Computed values

Formula & Space group & Method & Permittivity at 633 nm (ε1) & Permittivity at 633 nm (ε2) \\
\hline
Zn6AuPd5 & Cmmm & DFT (r2SCAN) & -8.4 & 8.6 \\
Ga3Ta5 & I4/mcm & DFT (r2SCAN) & 4.8 & 21 \\
AgCu2SbSe4 & I-42m & DFT (r2SCAN) & 7.8 & 6.3 \\
CuPt6Y2B & R-3m & DFT (r2SCAN) & 2.9 & 25 \\
SnIn2BiSe4 & P2/m & r2SCAN+rVV10 & -0.02 & 25 \\
Li4CoH6 & P4/mnc & DFT (r2SCAN) & -0.37 & 1.0 \\
HP-SnPtLa & - & DFT (r2SCAN) & -0.69 & 26 \\
TeSe & Pmmn & r2SCAN+rVV10 & 4.6 & 7.4 \\